First-principles data

With r2SCANh, we obtain for Na2BeGeO4 (I-4) a unit-cell volume (Z = 2) of 176.5 Å³.